{"formula": "tetragonal Pd3Pt", "sg": "#139", "xc": "DFT (r2SCAN)", "net moment per formula unit [μB]": 1.79}